r²SCAN+rVV10 run on LiCoTi₂O₆ (lithium cobalt titanium oxide) (space group No. 146) finished: unit-cell volume (hexagonal axes) = 281.1 Å³, number of atoms in the cell = 30, volume per atom = 9.370 Å³
r²SCAN+rVV10 run on DyPSeS₃ (space group No. 2) finished: cell volume V = 293.5 Å³, number of atoms in the cell = 12
HSE06 run on GdTaO₄ (gadolinium tantalate) (space group No. 13) finished: unit cell volume = 151.9 Å³, number of formula units Z = 2
PBE run on ordered Sn₀.₅Ge₀.₅ (space group No. 25) finished: volume of the unit cell = 239.5 Å³, number of atoms in the cell = 8